Compound	Symmetry	Functional	Remark	Result
Mg2SnZn2Te5	Imm2	MACE-MPA-0 (machine-learned potential)	-	unit cell volume 701.2 Å³; number of formula units Z 2
KAgUTe3	Cmcm	r2SCAN+rVV10	-	cell volume (Z = 4) 781.4 Å³
Au5Sn7	C2/m	r²SCAN	-	cell volume (24 atoms) 582.5 Å³
CrFe3	Fm-3m	GGA-PBE	doubtful	cell volume V (Z = 4) 181.1 Å³; volume per atom 11.32 Å³
Cu4SnP10	R3m	r²SCAN	-	unit cell volume (hexagonal axes) 814.5 Å³; number of formula units Z 3
MnPd3	P63/mmc	r²SCAN	-	volume of the unit cell (8 atoms) 119.4 Å³; volume per atom 14.92 Å³
CeYPaO6	Imm2	r²SCAN	-	unit cell volume 235.1 Å³; number of formula units Z 2
CaRuB4	Cmmm	r²SCAN	-	unit cell volume (24 atoms) 242.9 Å³
Li2PtGa	F-43m	LDA	-	cell volume V (16 atoms) 207.6 Å³
In3Al3As2N3Sb	Cm	GGA-PBEsol	-	cell volume V (Z = 2) 457.5 Å³
Sr2CaGeO	P4/mmm	GGA-PBEsol	-	volume of the unit cell 117.5 Å³; number of atoms in the cell 5; volume per atom 23.49 Å³
TaTi2Al6	C222	EAM (force field)	-	conventional cell volume (18 atoms) 319.3 Å³; volume per atom 17.74 Å³